Simulation summary

## trigonal Y-Pd-Ag-Ga compound YPd2AgGa2 (space group P-3m1, no. 164)
r²SCAN results
colour CIELAB (L*): 88
colour CIELAB (a*): -6
colour CIELAB (b*): 33
colour CIELAB (C*): 33

## tetragonal Sr-Al-Sn compound SrAlSn3 (space group I4mm, no. 107)
r²SCAN results
colour CIELAB (L*): 82
colour CIELAB (a*): 3
colour CIELAB (b*): -4
colour CIELAB (C*): 5

## Na3AlP2 (space group Ibam), (121) surface, ending in Na over Na and NaAl
r²SCAN results
surface energy: 0.46 J/m2

## 1T-TiS2, [11-20], [1-100] shear strain component = +3.38%
r²SCAN+D3(BJ) results
lowest optical phonon at the zone centre (negative if imaginary): 135.7 cm⁻¹

## orthorhombic K2Cu(CO3)2 (space group Fdd2, no. 43), (100) surface plane, O termination above KCO, O and Cu, from the bulk band edges
r²SCAN results
surface electron affinity: 3.82 eV

## Zn2AlO3F (space group P41), interstitial H
the study of a defect in DD-RSH-CAM (with r²SCAN's lattice and size correction) results
interstitial hydrogen's donor level below the conduction-band bottom, by DD-RSH-CAM: 1.17 eV
defect's acceptor level by DD-RSH-CAM, above the valence-band top: 5.00 eV
defect's deepest level by DD-RSH-CAM, from the nearer band edge: 1.17 eV
formation energy of interstitial H⁺ at the valence-band top, from H2 gas, by DD-RSH-CAM: -2.81 eV

## La5AuGe2 (space group I4/mcm)
r²SCAN results
mean Bader charge (La): 1.09 e
mean Bader charge (Au): -1.98 e
mean Bader charge (Ge): -1.74 e

## Ba3Al2S6 (space group C2/c)
r²SCAN+rVV10 results
energy above hull: 3 meV/atom
cohesive energy: 4.99 eV/atom
density: 3.72 g/cm³